First-principles data

Formula; Space group; Functional; Remark; Highest zone-center phonon frequency [cm-1]
CuPt-ordered GaAlAs2; R3m; r²SCAN; without LO-TO splitting; 364